{"formula": "calcium metatantalate", "sg": "Pnma, No. 62", "xc": "r²SCAN", "cell volume V (36 atoms) [Å³]": 446.4, "volume per atom [Å³]": 12.40}
{"formula": "antiperovskite Sc₃PbB", "xc": "r2SCAN+rVV10", "cell volume V [Å³]": 101.0, "number of atoms in the cell": 5}